Calculated properties

LDA gives ScTaV2Re2 (Imm2) a unit cell volume (Z = 2) of 185.2 Å³. PBEsol gives Zr2TaNbGe2 (P-4m2) a cell volume V of 109.3 Å³ and a number of atoms in the cell of 6. r2SCAN predicts that SrAg2P4 (I4/mmm) has a volume of the conventional unit cell (Z = 2) of 306.7 Å³. r2SCAN+rVV10 gives InGeSb (P3) a unit-cell volume of 2378 Å³, a number of atoms in the cell of 78 and a volume per atom of 30.49 Å³. r2SCAN gives RuPt4NiSi4 (Amm2) a unit cell volume of 285.4 Å³ and a number of formula units Z of 2. optB86b-vdW predicts that K2AuBr2Cl2 (Cmmm) has a cell volume V of 425.8 Å³, a number of formula units Z of 2 and a volume per atom of 30.41 Å³. PET-OMAD-S (machine-learned potential) predicts that AgGeSb (P213) has a conventional cell volume (Z = 4) of 264.6 Å³. MACE-MPA-0 (machine-learned potential) predicts that Fe2SeTe (Pmmn) has a unit-cell volume (8 atoms) of 138.2 Å³. HSE06 predicts that LiHfIrSn (F-43m) has a volume of the unit cell (Z = 4) of 262.0 Å³. r2SCAN gives Sr6As3P (Cm) (remark: doubtful: it relaxed to a cell whose proportions differ from the given one's by over 8%) a cell volume of 660.8 Å³ and a number of formula units Z of 2. rVV10 gives SbS (P-3m1) a unit cell volume of 317.4 Å³, a number of formula units Z of 6 and a volume per atom of 26.45 Å³. PBEsol gives Pb2TiSnO6 (R3m) a unit-cell volume (hexagonal axes, Z = 3) of 388.3 Å³. r2SCAN gives PdAu3Zn (P-1) a volume of the unit cell of 162.5 Å³ and a number of formula units Z of 2. r2SCAN gives Y2PdCu3Ga4 (P-4m2) a cell volume V of 171.1 Å³, a number of formula units Z of 1 and a volume per atom of 17.11 Å³. MACE-MPA-0+D3(BJ) (machine-learned potential) predicts that Cd2Hg4Se5S (Cm) has a volume of the conventional unit cell (24 atoms) of 691.4 Å³. PBE+D3(BJ) gives CuBiSCl2 (Cmcm) a conventional cell volume (Z = 4) of 426.0 Å³ and a volume per atom of 21.30 Å³. r2SCAN+D4+SOC gives Mg2GaPN4 (Pmn21) a unit-cell volume of 174.0 Å³ and a number of atoms in the cell of 16. SevenNet-0 (machine-learned potential) gives LaWF6 (Fm-3m) a unit cell volume (32 atoms) of 697.6 Å³. r2SCAN predicts that Ba2PdGa (R3m) has a volume of the unit cell (hexagonal axes, Z = 3) of 470.1 Å³. PBEsol predicts that KMnSe2 (I-4m2) has a unit-cell volume of 202.7 Å³, a number of atoms in the cell of 8 and a volume per atom of 25.33 Å³. PBE gives galena (PbS) a unit cell volume (8 atoms) of 216.1 Å³. r2SCAN predicts that Rb3CuZrS4 (C2) has a unit cell volume (Z = 4) of 1109 Å³. r2SCAN+rVV10 gives La6Bi2SbTe3 (C2/m) a volume of the unit cell of 835.7 Å³ and a number of atoms in the cell of 24. r2SCAN+rVV10 predicts that Rb2Ag2PaSe4 (C2/m) has a unit-cell volume of 506.2 Å³, a number of atoms in the cell of 18 and a volume per atom of 28.12 Å³.